First-principles data

r2SCAN predicts that LaZnAl2 (Pnma) has a mean Bader effective charge Q_B of La of 1.39 e, a mean Bader effective charge Q_B of Zn of -1.52 e and a mean Bader effective charge Q_B of Al of 0.06 e.
r²SCAN+U predicts that Ti2NbO6 (P-31m) has a mean Bader effective charge Q_B of Ti of 2.24 e, a mean Bader effective charge Q_B of Nb of 2.92 e and a mean Bader effective charge Q_B of O of -1.23 e.
r²SCAN+U+rVV10 gives CoTcO4Br (No. 2) a mean Bader effective charge Q_B of Co of 1.37 e, a mean Bader effective charge Q_B of Tc of 2.62 e, a mean Bader effective charge Q_B of O of -0.86 e and a mean Bader effective charge Q_B of Br of -0.53 e.
r²SCAN+U gives Zn3Fe2Al4O12 (No. 12) a mean Bader effective charge Q_B of Zn of 1.34 e, a mean Bader effective charge Q_B of Fe of 1.92 e, a mean Bader effective charge Q_B of Al of 2.58 e and a mean Bader effective charge Q_B of O of -1.52 e.